Simulation summary

We ran r2SCAN meta-GGA on SrLaNi₈B₂ (P6/mmm) and found that its volume of the unit cell is 153.5 Å³, its number of formula units Z is 1 and its volume per atom is 12.79 Å³.

When PbSiGe₂ (P1) is calculated with DFT (PBE), the cell volume V is 216.3 Å³ and the number of atoms in the cell is 8.

When hcp Zn (P63/mmc) is calculated with r2SCAN meta-GGA, the unit-cell volume is 28.68 Å³, the number of atoms in the cell is 2 and the volume per atom is 14.34 Å³.

We ran r2SCAN+SOC on IrAgCu₂Al₄ (P3m1) and found that its volume of the unit cell (Z = 1) is 119.6 Å³.

When Ca₂Bi₁₀O₁₇ (Cm) is calculated with r2SCAN+rVV10, the cell volume (Z = 2) is 1019 Å³.

We ran r2SCAN meta-GGA on Sn₃(PO₄)F₃ (R3) and found that its volume of the conventional unit cell (hexagonal axes, Z = 3) is 574.2 Å³.

We ran r2SCAN meta-GGA on Ho₃YBe₄Si₄ (P-3m1) and found that its unit cell volume is 207.0 Å³ and its number of formula units Z is 1.

We ran MACE-MPA-0 (machine-learned potential) on SnGeO4 (Pmmm) and found that its unit-cell volume (12 atoms) is 134.8 Å³ and its volume per atom is 11.24 Å³.

We ran BEEF-vdW on CuTlO2 (R-3m) and found that its unit cell volume (hexagonal axes) is 197.0 Å³, its number of formula units Z is 3 and its volume per atom is 16.42 Å³.

When MgZn₂O₃ (Fmmm) is calculated with DFT (PBEsol) (remark: doubtful: it relaxed to a cell whose proportions differ from the given one's by over 8%), the cell volume V (24 atoms) is 231.2 Å³.

We ran r2SCAN meta-GGA on Cd₄Al₆O₁₃ (R-3) and found that its unit cell volume (hexagonal axes) is 1663 Å³, its number of atoms in the cell is 138 and its volume per atom is 12.05 Å³.

We ran PET-MAD-S 1.6+D3(BJ) (machine-learned potential) on Al₂B₃As₄P (Cm) and found that its volume of the unit cell is 326.5 Å³ and its number of atoms in the cell is 20.

We ran r2SCAN meta-GGA on YScZr₆Cu₄ (Amm2) and found that its conventional cell volume is 476.6 Å³ and its number of atoms in the cell is 24.

When Ba₂InNbO₆ (Fm-3m) is calculated with BLYP, the unit cell volume is 608.5 Å³ and the number of formula units Z is 4.

When Fe3Co6Ni2Pd4 (Cm) is calculated with EAM (force field), the conventional cell volume is 370.8 Å³ and the number of formula units Z is 2.

When LiCN₄H₂O (P-1) is calculated with r2SCAN+D4, the unit cell volume is 178.0 Å³ and the number of formula units Z is 2.